Computed values

r2SCAN run on trigonal BeSc2GaZrN5 in P3m1, no. 156 finished: unit-cell volume (10 atoms) = 110.6 Å³
rev-vdW-DF2 run on monoclinic NbSnTe3Se in Pm, no. 6 finished: cell volume (6 atoms) = 175.9 Å³
r2SCAN run on hexagonal BeB2C2 in P63/mmc, no. 194 finished: cell volume = 156.0 Å³, number of formula units Z = 4, volume per atom = 7.800 Å³
r2SCAN run on triclinic Ag16Cu8PtP7Se32 in P1, no. 1 finished: unit-cell volume = 1467 Å³, number of atoms in the cell = 64, volume per atom = 22.92 Å³
rVV10 run on orthorhombic Ta2NbVS8 in Pmm2, no. 25 finished: unit cell volume = 236.6 Å³, number of atoms in the cell = 12
PET-OMat-S (machine-learned potential) run on orthorhombic HfTaWMo in Cmm2, no. 35 finished: volume of the conventional unit cell (8 atoms) = 141.3 Å³
MACE-MPA-0 (machine-learned potential) run on hexagonal AgCuGa2O4 in P-6m2, no. 187 finished: conventional cell volume = 96.09 Å³, number of formula units Z = 1, volume per atom = 12.01 Å³
r²SCAN+rVV10 run on beta-KTe in P63/mmc finished: volume of the conventional unit cell = 324.9 Å³, number of atoms in the cell = 8
MACE-MPA-0 (machine-learned potential) run on Na2ZnSnTe4 in I-4 finished: volume of the unit cell = 587.6 Å³, number of formula units Z = 2
r2SCAN run on tetragonal Sr2TiNbO6 in P4/mmm, no. 123 finished: volume of the conventional unit cell = 125.8 Å³, number of atoms in the cell = 10
PBE run on orthorhombic PbSnSTe in Pmm2, no. 25 finished: volume of the conventional unit cell (4 atoms) = 128.9 Å³, volume per atom = 32.22 Å³
r2SCAN run on La5YP2As4 in C2/m finished: unit-cell volume (24 atoms) = 679.1 Å³, volume per atom = 28.30 Å³
PBEsol run on hexagonal UAs in P63/mmc, no. 194 finished: unit cell volume (Z = 2) = 116.1 Å³
WC run on TaIrAl in I4mm finished: cell volume (Z = 2) = 90.68 Å³
r²SCAN+rVV10 run on KLiPb2Br6 in R3 finished: unit cell volume (hexagonal axes, 30 atoms) = 998.7 Å³
PET-OMATPES (a learned potential that was trained on r²SCAN), at its own relaxed structure and not DFT's run on AlB2-type NbB2 in P6/mmm finished: cell volume (Z = 1) = 28.05 Å³